- Al3 Fe1 Ru4 [P4/mmm]: PBEsol average volume per atom 13.0 Å³ per atom
- Ca1 Ga1 Ir1 O6 [P-31c], at 300 K: r2SCAN κ_L along a in a single 100 nm grain 3.5 W/(m·K), phonon thermal conductivity in the b direction inside one 100 nm grain 3.5 W/(m·K), κ_L ∥ c (within one 100 nm grain) 2.0 W/(m·K)